## NH3S2Cl2 [P1, No. 1]
r²SCAN+D4 results
mass per unit volume: 1.81 g/cm3
formation energy ΔE_cp relative to the most competing phases: 113 meV/atom

## Mn4Si [I4/m, No. 87], double counting: fixed, kelvin: 600
PBEsol+DMFT at 600 K with a fixed double counting results
DMFT magnetic-ion character of the band-edge states (lesser of the two edge values, 0 if there is no gap or a broad band defines it): 0.0 %